DFT results

We ran GFN1-xTB (tight binding) on Mo1 S3 Se5 W2 Zr1 (Pm) (remark: doubtful: it relaxed to a cell whose proportions differ from the given one's by over 8%) and found that its unit cell volume (12 atoms) is 233.8 Å³.
We ran r2SCAN on Bi1 Er1 O6 Sr2 (P2₁/c) and found that its unit cell volume (Z = 2) is 293.0 Å³.
We ran PBEsol on K1 La1 O6 Ti2 (Fm3̄m) and found that its volume of the unit cell is 467.5 Å³ and its number of formula units Z is 4.
When wurtzite magnesia (P6₃mc) is calculated with PBEsol, the cell volume V (Z = 2) is 47.33 Å³.
When Cu2 In1 Sc1 (Immm) is calculated with HSE06, the volume of the unit cell is 131.5 Å³ and the number of atoms in the cell is 8.
When Al2 Ni2 Sc1 Si1 (P6/mmm) is calculated with r2SCAN, the cell volume V (Z = 6) is 511.2 Å³.
When ZnPdScF7 (P-1) is calculated with r2SCAN+rVV10, the cell volume is 252.6 Å³ and the number of formula units Z is 2.
We ran r2SCAN on AuAg4In (P2/m) and found that its volume of the conventional unit cell is 108.2 Å³, its number of atoms in the cell is 6 and its volume per atom is 18.03 Å³.
We ran r2SCAN on beta-niobium subcarbide and found that its unit cell volume (Z = 3) is 126.5 Å³.
We ran r2SCAN on Ca1 Ga1 Ge1 (P6₃/mmc) and found that its unit cell volume (12 atoms) is 265.7 Å³.
We ran PBEsol on RhCdSb (F-43m) and found that its cell volume V (12 atoms) is 245.3 Å³.
We ran PET-OMAD-S (machine-learned potential) on Sn8GeSi (I-4) and found that its unit cell volume is 635.5 Å³, its number of formula units Z is 2 and its volume per atom is 31.78 Å³.